compound  symmetry  system  measured  theory  result
zinc-blende GaP  F-43m  -  thermal conductivity = 0.8 W/(cm K)  r2SCAN  Tr(κL)/3 at 300 K 102.9 W m-1 K-1; directionally averaged lattice thermal conductivity at 300 K without isotope scattering 114.3 W m-1 K-1
indium gallium antimonide InGaSb2  No. 115  4/4 SL  Ga0.5In0.5Sb (alloy, F-43m): thermal conductivity = 0.053 W/(cm K) (polycrystal, 300 K)  PBEsol  Tr(κL)/3 at 300 K 8.362 W m-1 K-1; lattice thermal conductivity κ⊥ (normal to c) at 300 K 9.407 W m-1 K-1; κL along the c axis at 300 K 6.270 W m-1 K-1; directionally averaged lattice thermal conductivity at 300 K without isotope scattering 8.429 W m-1 K-1